Calculated properties

- AuLaS₂ (space group Pnnm, orthorhombic): DFT (r2SCAN) cell volume V 205.3 Å³, number of atoms in the cell 8
- calcite lutetium borate: r2SCAN+rVV10 cell volume V (hexagonal axes) 334.8 Å³, number of atoms in the cell 30